Simulation summary

Crystal; Space group; Theory; Remark; M_tot [μB per formula unit]
Ti2W2Co5Ni; P4/mmm; PBE; another spin order may be lower; 5.47